Within r2SCAN, Hf5 Nb1 Ru6 (Immm) is found to have a ρλ along the worst axis of 20.0 ×10⁻¹⁶ Ω m².

Within r2SCAN, As2 Au1 Sn1 (C2/m) is found to have a ρλ along the worst axis of 20.3 ×10⁻¹⁶ Ω m².

Within r2SCAN, Ga1 Mn1 (I4/mmm) is found to have a ρλ along the worst axis of 18.5 ×10⁻¹⁶ Ω m².

Within r2SCAN, Ga5 Y2 Zn12 (R-3m) is found to have a ρλ along the worst axis of 28.5 ×10⁻¹⁶ Ω m².

Ir1 Rh2 V1 (Cmcm) was studied in r2SCAN, where its ρλ along the worst axis equals 11.9 ×10⁻¹⁶ Ω m².

Within r2SCAN, Ge2 Pd1 Sn3 Sr3 (P-62m) is found to have a ρλ along the worst axis of 28.5 ×10⁻¹⁶ Ω m².

As3 Sc8 Si1 Te4 (R-3m) was studied in r2SCAN, where its ρλ along the worst axis equals 38.0 ×10⁻¹⁶ Ω m².

Bi5 Ca2 In1 (Cmmm) was studied in r²SCAN+rVV10, where its ρλ along the worst axis equals 14.2 ×10⁻¹⁶ Ω m².

Within r2SCAN, Al2 B2 Fe1 (P4/mbm) is found to have a ρλ along the worst axis of 18.3 ×10⁻¹⁶ Ω m².

Within r2SCAN, CrB-type ScSi (Cmcm) is found to have a ρλ along the worst axis of 41.7 ×10⁻¹⁶ Ω m².

Within r²SCAN+rVV10, Ir1 S8 Sn3 (R-3m) is found to have a ρλ along the worst axis of 52.3 ×10⁻¹⁶ Ω m².

Within r2SCAN, Ni2 S2 Y7 (Imm2) is found to have a ρλ along the worst axis of 85.2 ×10⁻¹⁶ Ω m² and a spin polarisation of the current of 28 %.